Calculated properties

With r²SCAN, we obtain for Rh3MnH4 (Pm-3m) an energy above hull of 0.0 meV/atom, a cohesive energy of 3.75 eV/atom, a states at Fermi level of 0.24 per eV per atom, an unenhanced Sommerfeld coefficient of 4.48 mJ/(mol K²) and a density of 9.45 g/cm³.

Calculations on Na3Rh2USe6 (C2/m) with r²SCAN yield an energy above hull of 60 meV/atom, a cohesive energy of 3.98 eV/atom, a states at Fermi level of 0.06 per eV per atom, an unenhanced Sommerfeld coefficient of 1.6 mJ/(mol K²), a density of 6.21 g/cm³ and a formation energy with spin-orbit coupling of -1.077 eV/atom.

With r²SCAN, we obtain for Pd5La3 (Cmcm) an energy above hull of 40 meV/atom, a cohesive energy of 4.88 eV/atom, a states at Fermi level of 0.45 per eV per atom, an unenhanced Sommerfeld coefficient of 8.48 mJ/(mol K²) and a density of 8.90 g/cm³.

Calculations on Y3Co8Zn (R3m) with r²SCAN yield an energy above hull of 85 meV/atom, a cohesive energy of 4.39 eV/atom, a states at Fermi level of 0.89 per eV per atom, an unenhanced Sommerfeld coefficient of 25.2 mJ/(mol K²) and a density of 7.55 g/cm³.

Calculations on Li4EuN2 (I41/amd) with r²SCAN yield an energy above hull of 3 meV/atom, a cohesive energy of 3.17 eV/atom, a states at Fermi level of 0.11 per eV per atom, an unenhanced Sommerfeld coefficient of 1.82 mJ/(mol K²) and a density of 3.72 g/cm³.

With r²SCAN, we obtain for Cr23C6-type Ni23B6 an energy above hull of 29 meV/atom, a cohesive energy of 5.14 eV/atom, a states at Fermi level of 0.74 per eV per atom, an unenhanced Sommerfeld coefficient of 50.5 mJ/(mol K²) and a density of 8.51 g/cm³.

Calculations on C14 Laves phase Os2Dy with r²SCAN (remark: 4f levels left out) yield an energy above hull of 0.0 meV/atom, a states at Fermi level of 1.00 per eV per atom, an unenhanced Sommerfeld coefficient of 7.05 mJ/(mol K²), a density of 16.91 g/cm³ and a formation energy with spin-orbit coupling of -0.412 eV/atom.

Calculations on AlNi3YB (P6/mmm) with r²SCAN yield an energy above hull of 0.0 meV/atom, a cohesive energy of 5.24 eV/atom, a states at Fermi level of 0.63 per eV per atom, an unenhanced Sommerfeld coefficient of 8.94 mJ/(mol K²) and a density of 6.51 g/cm³.

Calculations on MoEuON2 (P1) with r²SCAN yield an energy above hull of 0.0 meV/atom, a cohesive energy of 5.60 eV/atom, a states at Fermi level of 0.68 per eV per atom, an unenhanced Sommerfeld coefficient of 7.95 mJ/(mol K²) and a density of 7.74 g/cm³.

With r²SCAN, we obtain for PdRhNi6 (P4/mmm) an energy above hull of 22 meV/atom, a cohesive energy of 4.67 eV/atom, a states at Fermi level of 1.07 per eV per atom, an unenhanced Sommerfeld coefficient of 20.08 mJ/(mol K²) and a density of 10 g/cm³.

With r2SCAN+rVV10, we obtain for Bi2Sn2PtSe2 (C2/m) an energy above hull of 112 meV/atom, a cohesive energy of 3.67 eV/atom, a states at Fermi level of 0.42 per eV per atom, an unenhanced Sommerfeld coefficient of 6.93 mJ/(mol K²), a density of 8.85 g/cm³ and a formation energy with spin-orbit coupling of -0.283 eV/atom.

Calculations on La6Ge2PS3 (C2/m) with r2SCAN+rVV10 yield an energy above hull of 17 meV/atom, a cohesive energy of 5.75 eV/atom, a states at Fermi level of 0.22 per eV per atom, an unenhanced Sommerfeld coefficient of 6.1 mJ/(mol K²) and a density of 5.53 g/cm³.

With r²SCAN, we obtain for PtNi4Y2Ge3 (P-4m2) an energy above hull of 72 meV/atom, a cohesive energy of 5.09 eV/atom, a states at Fermi level of 0.66 per eV per atom, an unenhanced Sommerfeld coefficient of 15.5 mJ/(mol K²), a density of 8.60 g/cm³ and a formation energy with spin-orbit coupling of -0.673 eV/atom.

With r²SCAN, we obtain for Ag3CuPd12 (P4/mmm) an energy above hull of 9 meV/atom, a cohesive energy of 3.89 eV/atom, a states at Fermi level of 1.05 per eV per atom, an unenhanced Sommerfeld coefficient of 39.5 mJ/(mol K²) and a density of 11.43 g/cm³.

Calculations on Sr3Cr2O8 (R-3m) with r²SCAN yield an energy above hull of 0.0 meV/atom, a states at Fermi level of 0.20 per eV per atom, an unenhanced Sommerfeld coefficient of 6.2 mJ/(mol K²) and a density of 4.57 g/cm³.

Calculations on Zn2Pt8Ti (C2/m) with r²SCAN yield an energy above hull of 97 meV/atom, a cohesive energy of 5.36 eV/atom, a states at Fermi level of 0.89 per eV per atom, an unenhanced Sommerfeld coefficient of 23.1 mJ/(mol K²), a density of 17.59 g/cm³ and a formation energy with spin-orbit coupling of -0.518 eV/atom.

Calculations on BiNiMg4 (C2/c) with r²SCAN yield an energy above hull of 42 meV/atom, a cohesive energy of 2.45 eV/atom, a states at Fermi level of 0.37 per eV per atom, an unenhanced Sommerfeld coefficient of 5.16 mJ/(mol K²), a density of 4.52 g/cm³ and a formation energy with spin-orbit coupling of -0.142 eV/atom.

Calculations on Ba2RuAgN (P4/mmm) with r2SCAN+rVV10 yield an energy above hull of 50 meV/atom, a cohesive energy of 4.21 eV/atom, a states at Fermi level of 0.41 per eV per atom, an unenhanced Sommerfeld coefficient of 4.80 mJ/(mol K²) and a density of 6.62 g/cm³.

Calculations on ErAgSi (P-62m) with r²SCAN yield an energy above hull of 0.0 meV/atom, a states at Fermi level of 0.13 per eV per atom, an unenhanced Sommerfeld coefficient of 0.90 mJ/(mol K²) and a density of 8.65 g/cm³.

Calculations on Pd7La3Ge4 (C2/m) with r²SCAN yield an energy above hull of 34 meV/atom, a cohesive energy of 4.85 eV/atom, a states at Fermi level of 0.48 per eV per atom, an unenhanced Sommerfeld coefficient of 16.0 mJ/(mol K²) and a density of 8.97 g/cm³.

With r²SCAN, we obtain for MgNiGe (Pnma) an energy above hull of 0.0 meV/atom, a cohesive energy of 3.78 eV/atom, a states at Fermi level of 0.39 per eV per atom, an unenhanced Sommerfeld coefficient of 2.76 mJ/(mol K²) and a density of 5.76 g/cm³.

With r²SCAN, we obtain for PdRhTiMg (F-43m) an energy above hull of 81 meV/atom, a cohesive energy of 4.67 eV/atom, a states at Fermi level of 0.70 per eV per atom, an unenhanced Sommerfeld coefficient of 6.64 mJ/(mol K²) and a density of 7.77 g/cm³.

With r²SCAN, we obtain for Mo2Ta3B6 (Cmmm) an energy above hull of 8 meV/atom, a cohesive energy of 7.28 eV/atom, a states at Fermi level of 0.37 per eV per atom, an unenhanced Sommerfeld coefficient of 9.6 mJ/(mol K²), a density of 11.72 g/cm³ and a formation energy with spin-orbit coupling of -0.711 eV/atom.

With r²SCAN, we obtain for PuAg2Ba3O9 (P-3m1) an energy above hull of 27 meV/atom, a cohesive energy of 4.81 eV/atom, a states at Fermi level of 0.14 per eV per atom, an unenhanced Sommerfeld coefficient of 5.0 mJ/(mol K²), a density of 7.42 g/cm³ and a formation energy with spin-orbit coupling of -2.144 eV/atom.